Computed values

MnFeCo6 in #38, point defect Ne(i) | DFT (r2SCAN) (remark: with the framework broken) | single-atom neon binding energy in the host: -7.96 eV